{"formula": "In2Ga2P3As", "sg": "Pm", "case": "ε_biax = +1.5% in the (001) plane", "xc": "r²SCAN", "longest distance from P to its first shell of neighbours [Å]": 2.564, "strain normal to the (001) plane [%]": -0.732}